Computed values

Pd4AuCd3 (Pmmm, #47) by r2SCAN -> volume of the conventional unit cell 133.6 Å³, number of atoms in the cell 8
EuPd4Si4 (I4/m, #87) by PBE+U -> unit cell volume (Z = 2) 330.7 Å³
La5Ga4Al (P4/mmm, #123) by r2SCAN -> unit-cell volume 269.9 Å³, number of formula units Z 1, volume per atom 26.99 Å³
ZrBrCl (P-3m1, #164) by r2SCAN+rVV10 -> unit-cell volume 277.9 Å³, number of atoms in the cell 12, volume per atom 23.16 Å³
IrPt4Cu9Ga2 (Cmmm) by r2SCAN+rVV10 -> cell volume (32 atoms) 411.8 Å³
ordered Mo0.75W0.25 (Fm-3m, #225) by PBEsol -> cell volume V 247.2 Å³, number of atoms in the cell 16
Nb4Fe3 (P6/mmm) by r2SCAN -> volume of the unit cell 106.3 Å³, number of atoms in the cell 7
ScTiSnN (P6_3mc, #186) by MACE-MPA-0 (machine-learned potential) -> volume of the unit cell 125.3 Å³, number of formula units Z 2, volume per atom 15.66 Å³
NdCu3FeTi3O12 (R-3, #148) by r2SCAN+U -> unit cell volume (hexagonal axes) 617.4 Å³, number of formula units Z 3, volume per atom 10.29 Å³
CdBiP (I2_12_12_1, #24) by LDA -> volume of the conventional unit cell (Z = 4) 305.2 Å³
Ca8Ga12O25(O2) (Cmm2, #35) by HSE06 -> volume of the unit cell 1490 Å³, number of atoms in the cell 94
cesium thiocyanate (Pnma, #62) by r2SCANh -> unit cell volume 427.0 Å³, number of formula units Z 4
YMgPd4 (F-43m) by r2SCAN -> cell volume 425.8 Å³, number of atoms in the cell 24
YPdCu4 (F-43m, #216) by r2SCAN -> volume of the conventional unit cell 344.4 Å³, number of atoms in the cell 24, volume per atom 14.35 Å³
CuOsF6 (P-1, #2) by r2SCAN+U -> conventional cell volume 100.7 Å³, number of atoms in the cell 8, volume per atom 12.59 Å³
Sr8YNi (P-3m1, #164) by r2SCAN -> volume of the unit cell (Z = 2) 966.2 Å³
Pb3Zn2Te5 (R-3m, #166) by PET-MAD-S 1.6 (machine-learned potential) -> cell volume V (hexagonal axes, 30 atoms) 899.4 Å³, volume per atom 29.98 Å³
Mg2PtAl (P63/mmc) by r2SCAN-L -> conventional cell volume 140.9 Å³, number of formula units Z 2
RbCdInCl6 (P312) by HSE06 -> conventional cell volume 290.1 Å³, number of atoms in the cell 9, volume per atom 32.23 Å³
sulfur (P4_2/mnm, #136) by SCAN+rVV10 (remark: doubtful: the k-mesh, or the interpolation on it, may be too coarse) -> unit cell volume (4 atoms) 91.65 Å³
Zr2ZnAl3 (R-3m, #166) by AM05 -> unit-cell volume (hexagonal axes) 305.4 Å³, number of atoms in the cell 18
SrCe2Au6Ge6 (Fmmm) by PBEsol -> unit cell volume (60 atoms) 1216 Å³, volume per atom 20.26 Å³
Zr28Ti8In8Pb5SnC20Bi6Te (Cm, #8) by PBEsol -> unit cell volume 2854 Å³, number of formula units Z 2
FeCoB2 (P2_1/m, #11) by PET-OMat-S (machine-learned potential) -> unit cell volume 62.77 Å³, number of formula units Z 2